First-principles data

When ZrFeB4 (space group Pbam) is calculated with DFT (r2SCAN), the E_form is -0.64 eV atom⁻¹.